Simulation summary

Formula & System & Method & Electronic dielectric constant with a scissor shift to the HSE06 band gap & Static permittivity ε$_s$ (HSE06-corrected band gap) \\
\hline
B3 AlP & - & PBEsol, with the gap widened to HSE06's & 7.3 & 9.5 \\
cubic AsB & carriers: holes & PBEsol, with the gap widened to HSE06's & 8.7 & 8.9 \\